crystal	space group	theory	result
TlOCl	#59	r2SCAN+rVV10	cell volume 125.3 Å³; number of atoms in the cell 6
MgIn2SiP4	I-42m	r²SCAN	unit cell volume (16 atoms) 371.7 Å³; volume per atom 23.23 Å³
YCuSn	#194	r²SCAN	unit cell volume 260.2 Å³; number of formula units Z 4
Fr<sub>2</sub>CsScBr<sub>6</sub>	#225	r2SCAN+rVV10	cell volume 1685 Å³; number of atoms in the cell 40
Mg3Cu2ZnSi2	P3m1	PET-OMat-S (machine-learned potential)	conventional cell volume 132.3 Å³; number of formula units Z 1; volume per atom 16.54 Å³
C<sub>8</sub>H<sub>6</sub>Se<sub>2</sub>	#14	rVV10	unit cell volume 384.7 Å³; number of formula units Z 2
MgZr<sub>2</sub>SnO<sub>6</sub>	#7	r2SCAN+rVV10	cell volume V 985.6 Å³; number of atoms in the cell 80
CsPaPt<sub>2</sub>Sb<sub>2</sub>	#164	r2SCAN+rVV10	volume of the unit cell 172.0 Å³; number of formula units Z 1
rhombohedral Sb	#166	PBE+D3(BJ)	unit cell volume (hexagonal axes) 178.2 Å³; number of atoms in the cell 6
SrBi2S4	R-3m	HSE06+D3(BJ)	unit cell volume (hexagonal axes) 528.9 Å³; number of formula units Z 3
AgAu2Sn3	Pnma	r²SCAN	unit-cell volume (24 atoms) 538.6 Å³
orthorhombic LaYO<sub>3</sub>	#62	r2SCAN+rVV10	unit cell volume (20 atoms) 302.7 Å³
Zr<sub>4</sub>SeS	#12	PET-MAD-S 1.6 (machine-learned potential)	unit cell volume 510.5 Å³; number of formula units Z 4
Pt<sub>3</sub>IrSi<sub>4</sub>	#8	r²SCAN	unit cell volume 474.5 Å³; number of atoms in the cell 32; volume per atom 14.83 Å³
LaAuZnSb<sub>2</sub>	#156	r²SCAN	volume of the unit cell 139.3 Å³; number of formula units Z 1
PbZnTe<sub>2</sub>	#166	GGA-PBEsol	unit cell volume (hexagonal axes) 331.5 Å³; number of formula units Z 3
ZnGaPS	R3m	GGA-PBE	conventional cell volume (hexagonal axes) 252.2 Å³; number of formula units Z 3
Y<sub>2</sub>(SeO<sub>3</sub>)<sub>2</sub>(SeO<sub>4</sub>)	#15	HSE	conventional cell volume (60 atoms) 988.8 Å³
TiSiCN	#123	DFT-LDA	unit cell volume (Z = 1) 35.93 Å³
In<sub>5</sub>Al<sub>3</sub>N<sub>8</sub>	#12	SevenNet-l3i5 (machine-learned potential)	volume of the unit cell (32 atoms) 364.6 Å³
ThBi	#166	OFR2	conventional cell volume (hexagonal axes, Z = 3) 181.2 Å³
In<sub>2</sub>Ga<sub>2</sub>Se<sub>3</sub>S	#42	GGA-PBEsol	cell volume V (32 atoms) 767.4 Å³; volume per atom 23.98 Å³
Rb<sub>2</sub>La<sub>2</sub>Ti<sub>3</sub>O<sub>10</sub>	#139	r2SCAN+rVV10	unit cell volume 458.7 Å³; number of formula units Z 2
VFe2Ni9	Immm	GGA-PBEsol	unit-cell volume 255.3 Å³; number of formula units Z 2; volume per atom 10.64 Å³